{"compound": "ZrSi4C5", "space_group": "P3m1", "method": "PET-MAD-S 1.6 (machine-learned potential)", "cell volume (10 atoms) [Å³]": 115.0, "volume per atom [Å³]": 11.50}
{"compound": "Ba2CaRuO6", "space_group": "I4/m", "method": "r2SCAN", "remark": "not the ground state; doubtful", "cell volume (Z = 2) [Å³]": 290.4}
{"compound": "U3Cu4Ge4", "space_group": "Immm", "method": "r2SCAN", "cell volume (Z = 2) [Å³]": 398.0}
{"compound": "WZ GaAs", "method": "SCAN", "cell volume [Å³]": 91.29, "number of atoms in the cell": 4}
{"compound": "CaYH5", "space_group": "P4/mmm", "method": "r²SCANh", "cell volume [Å³]": 73.57, "number of formula units Z": 1}
{"compound": "V12Mo3C14", "space_group": "P63/mcm", "method": "r2SCAN", "cell volume [Å³]": 555.6, "number of formula units Z": 2}
{"compound": "CsRbHgTe", "space_group": "F-43m", "method": "PBEsol", "cell volume [Å³]": 647.6, "number of atoms in the cell": 16}
{"compound": "SrCuSn2Si", "space_group": "I4mm", "method": "HSE06", "cell volume [Å³]": 232.0, "number of atoms in the cell": 10, "volume per atom [Å³]": 23.20}